Q: What does r2SCAN with HSE06's shift give for amorphous In50Ga26Zn15Sn9 oxide (remark: a learned potential made the glass)?
A: The RI at 633 nm is 2.076.

Task: estimate the r2SCAN with HSE06's shift result for SiC0.587 glass (2.449 g/cc) (remark: a learned potential made the glass; this method failed a lab check: refractive index).
Answer: RI at 633 nm 3.081

Task: estimate the r2SCAN with HSE06's shift result for Si:H glass (43 at.% H, 2.102 g/cc) (remark: a learned potential made the glass; this method failed a lab check: refractive index).
Answer: RI at 633 nm 3.273

Q: What does r2SCAN with HSE06's shift give for amorphous In44Ga30Zr26 oxide (remark: a learned potential made the glass)?
A: The RI at 633 nm is 2.056.

Q: What does r2SCAN with HSE06's shift give for Ga23.8Sn6.3In5.1Zn4.4O60.4 glass (remark: a learned potential made the glass)?
A: The RI at 633 nm is 1.970.

Task: estimate the r2SCAN with HSE06's shift result for In20.2Ge9.4Sn5.6Zn2.2O62.5 glass (remark: a learned potential made the glass).
Answer: RI at 633 nm 2.015

Task: estimate the r2SCAN with HSE06's shift result for In12.9Sn10.9Al9.4Mg5.8O61 glass (remark: a learned potential made the glass).
Answer: RI at 633 nm 1.948

Task: estimate the r2SCAN with HSE06's shift result for ZTO glass (Zn:Sn = 68:32) (remark: a learned potential made the glass).
Answer: RI at 633 nm 2.100